We ran r2SCAN meta-GGA on TlRhF5 (C2/c) and found that its formation energy relative to the convex hull is 95 meV per atom, its cohesive energy E_c is 3.52 eV atom⁻¹, its crystal density is 5.56 g/cm³ and its SOC-corrected formation energy is -1.793 eV atom⁻¹.

When holes in Ca12Al14O33 (I-4) is calculated with r²SCAN + spin-orbit coupling (remark: The holes are so heavy that they may hop rather than move in bands, which the calculation assumes), the Seebeck coefficient (1e+18 cm⁻³ doping, 900 K) is 730 μV K⁻¹, the Seebeck coefficient (1e+19 cm⁻³ doping, 900 K) is 531 μV K⁻¹ and the Seebeck coefficient (1e+20 cm⁻³ doping, 900 K) is 331 μV K⁻¹.